At the r2SCAN+rVV10 level, trigonal ZrSeS (space group P3m1, #156) shows a cell volume V of 72.69 Å³ and a number of atoms in the cell of 3.
According to SevenNet-l3i5 (machine-learned potential), rhombohedral TiIrO₃ (titanium iridium oxide) (space group R3c, #161) has a cell volume V (hexagonal axes) of 322.9 Å³ and a number of atoms in the cell of 30.
At the r²SCAN level, trigonal Zr₂N₂Se (space group P3̄m1, #164) shows a cell volume V (5 atoms) of 76.75 Å³.
According to rev-vdW-DF2, trigonal TaMoSe₃Te (space group P3m1, #156) has a cell volume V (6 atoms) of 134.9 Å³.
At the SevenNet-l3i5 (machine-learned potential) level, rhombohedral BaTaO₃ (barium tantalum oxide) (space group R3̄m, #166) shows a cell volume V (hexagonal axes, Z = 3) of 211.4 Å³.
At the r²SCAN level, tetragonal Y₂VAsO₈ (space group I4̄m2, #119) shows a cell volume V (24 atoms) of 317.0 Å³.
According to r2SCAN+rVV10, tetragonal intermetallic CdSnBi₂ (space group I4̄2d, #122) has a cell volume V of 600.3 Å³ and a number of atoms in the cell of 16.
At the PET-MAD-S 1.6 (machine-learned potential) level, zinc-blende cadmium(II) telluride shows a cell volume V (Z = 4) of 281.6 Å³.